InMgSm in #189 by DFT (r2SCAN) => root-mean-square displacement of Sm along one axis at 0 K 0.037 angstrom, root-mean-square displacement of Mg along one axis at 0 K 0.061 angstrom, root-mean-square displacement of In along one axis at 0 K 0.040 angstrom
NiSi<sub>2</sub>P<sub>3</sub> in #44 by DFT (r2SCAN) => root-mean-square displacement of Ni along one axis at 0 K 0.043 angstrom, root-mean-square displacement of Si along one axis at 0 K 0.048 angstrom, root-mean-square displacement of P along one axis at 0 K 0.047 angstrom
YNaGeO<sub>4</sub> in #62 by DFT (r2SCAN) => root-mean-square displacement of Na along one axis at 0 K 0.064 angstrom, root-mean-square displacement of Y along one axis at 0 K 0.035 angstrom, root-mean-square displacement of Ge along one axis at 0 K 0.036 angstrom, root-mean-square displacement of O along one axis at 0 K 0.058 angstrom
Mg<sub>7</sub>Cu<sub>2</sub>O<sub>9</sub> in #2 by DFT (r2SCAN) => root-mean-square displacement of Cu along one axis at 0 K 0.039 angstrom, root-mean-square displacement of Mg along one axis at 0 K 0.048 angstrom, root-mean-square displacement of O along one axis at 0 K 0.052 angstrom
Sr2MnAs2 in Ibam by r2SCAN+rVV10 => root-mean-square displacement of Sr along one axis at 0 K 0.045 angstrom, root-mean-square displacement of Mn along one axis at 0 K 0.046 angstrom, root-mean-square displacement of As along one axis at 0 K 0.044 angstrom
MgAgAs-type PdErSb by DFT (r2SCAN) => root-mean-square displacement of Er along one axis at 0 K 0.032 angstrom, root-mean-square displacement of Pd along one axis at 0 K 0.038 angstrom, root-mean-square displacement of Sb along one axis at 0 K 0.034 angstrom
IrCuCa<sub>3</sub>O<sub>6</sub> in #15 by DFT (r2SCAN) => root-mean-square displacement of Ca along one axis at 0 K 0.048 angstrom, root-mean-square displacement of Cu along one axis at 0 K 0.042 angstrom, root-mean-square displacement of Ir along one axis at 0 K 0.026 angstrom, root-mean-square displacement of O along one axis at 0 K 0.058 angstrom
LaTiAsO2 in Cmcm by DFT (r2SCAN) => root-mean-square displacement of La along one axis at 0 K 0.032 angstrom, root-mean-square displacement of Ti along one axis at 0 K 0.045 angstrom, root-mean-square displacement of As along one axis at 0 K 0.038 angstrom, root-mean-square displacement of O along one axis at 0 K 0.056 angstrom
CaSiF6 in R-3 by DFT (r2SCAN) => root-mean-square displacement of Ca along one axis at 0 K 0.050 angstrom, root-mean-square displacement of Si along one axis at 0 K 0.045 angstrom, root-mean-square displacement of F along one axis at 0 K 0.068 angstrom
Rb2TlBi in P21/m by r2SCAN+rVV10 => root-mean-square displacement of Rb along one axis at 0 K 0.059 angstrom, root-mean-square displacement of Tl along one axis at 0 K 0.046 angstrom, root-mean-square displacement of Bi along one axis at 0 K 0.044 angstrom
AuBa<sub>5</sub>I<sub>5</sub> in #12 by r2SCAN+rVV10 => root-mean-square displacement of Ba along one axis at 0 K 0.046 angstrom, root-mean-square displacement of Au along one axis at 0 K 0.042 angstrom, root-mean-square displacement of I along one axis at 0 K 0.054 angstrom
CoLi<sub>2</sub>SiO<sub>4</sub> in #33 by r2SCAN+U => root-mean-square displacement of Li along one axis at 0 K 0.080 angstrom, root-mean-square displacement of Co along one axis at 0 K 0.043 angstrom, root-mean-square displacement of Si along one axis at 0 K 0.042 angstrom, root-mean-square displacement of O along one axis at 0 K 0.055 angstrom
Ca5In2Sb6 in Pbam by r2SCAN+rVV10 => root-mean-square displacement of Ca along one axis at 0 K 0.056 angstrom, root-mean-square displacement of In along one axis at 0 K 0.042 angstrom, root-mean-square displacement of Sb along one axis at 0 K 0.041 angstrom
HgNdCsSe<sub>3</sub> in #63 by r2SCAN+rVV10 => root-mean-square displacement of Cs along one axis at 0 K 0.051 angstrom, root-mean-square displacement of Nd along one axis at 0 K 0.039 angstrom, root-mean-square displacement of Hg along one axis at 0 K 0.042 angstrom, root-mean-square displacement of Se along one axis at 0 K 0.045 angstrom
Sn<sub>2</sub>ZnCdCu<sub>4</sub>S<sub>8</sub> in #111 by DFT (r2SCAN) => root-mean-square displacement of Cu along one axis at 0 K 0.054 angstrom, root-mean-square displacement of Cd along one axis at 0 K 0.045 angstrom, root-mean-square displacement of Zn along one axis at 0 K 0.049 angstrom, root-mean-square displacement of Sn along one axis at 0 K 0.038 angstrom, root-mean-square displacement of S along one axis at 0 K 0.051 angstrom
Cr<sub>4</sub>Co<sub>3</sub>LaO<sub>12</sub> in #204 by r2SCAN+U => root-mean-square displacement of La along one axis at 0 K 0.030 angstrom, root-mean-square displacement of Co along one axis at 0 K 0.036 angstrom, root-mean-square displacement of Cr along one axis at 0 K 0.034 angstrom, root-mean-square displacement of O along one axis at 0 K 0.052 angstrom
K4HgAs2 in R-3m by r2SCAN+rVV10 => root-mean-square displacement of K along one axis at 0 K 0.070 angstrom, root-mean-square displacement of Hg along one axis at 0 K 0.043 angstrom, root-mean-square displacement of As along one axis at 0 K 0.053 angstrom
CoAsO<sub>4</sub> in #109 by r2SCAN+U => root-mean-square displacement of Co along one axis at 0 K 0.031 angstrom, root-mean-square displacement of As along one axis at 0 K 0.030 angstrom, root-mean-square displacement of O along one axis at 0 K 0.049 angstrom
ScAgSrS<sub>3</sub> in #11 by DFT (r2SCAN) => root-mean-square displacement of Ag along one axis at 0 K 0.050 angstrom, root-mean-square displacement of Sr along one axis at 0 K 0.046 angstrom, root-mean-square displacement of Sc along one axis at 0 K 0.048 angstrom, root-mean-square displacement of S along one axis at 0 K 0.053 angstrom
PdMnGe in #189 by DFT (r2SCAN) => root-mean-square displacement of Mn along one axis at 0 K 0.049 angstrom, root-mean-square displacement of Pd along one axis at 0 K 0.042 angstrom, root-mean-square displacement of Ge along one axis at 0 K 0.043 angstrom
YP5O14 in C2/c by DFT (r2SCAN) => root-mean-square displacement of Y along one axis at 0 K 0.036 angstrom, root-mean-square displacement of P along one axis at 0 K 0.041 angstrom, root-mean-square displacement of O along one axis at 0 K 0.061 angstrom
SnSrGeO<sub>5</sub> in #15 by DFT (r2SCAN) => root-mean-square displacement of Sr along one axis at 0 K 0.044 angstrom, root-mean-square displacement of Sn along one axis at 0 K 0.031 angstrom, root-mean-square displacement of Ge along one axis at 0 K 0.034 angstrom, root-mean-square displacement of O along one axis at 0 K 0.057 angstrom
NiCsBr<sub>3</sub> in #194 by r2SCAN+U+rVV10 => root-mean-square displacement of Cs along one axis at 0 K 0.051 angstrom, root-mean-square displacement of Ni along one axis at 0 K 0.049 angstrom, root-mean-square displacement of Br along one axis at 0 K 0.050 angstrom
CoGdSi in #129 by DFT (r2SCAN) => root-mean-square displacement of Gd along one axis at 0 K 0.033 angstrom, root-mean-square displacement of Co along one axis at 0 K 0.038 angstrom, root-mean-square displacement of Si along one axis at 0 K 0.047 angstrom
DyAsO4 in I41/amd by DFT (r2SCAN) => root-mean-square displacement of Dy along one axis at 0 K 0.030 angstrom, root-mean-square displacement of As along one axis at 0 K 0.033 angstrom, root-mean-square displacement of O along one axis at 0 K 0.058 angstrom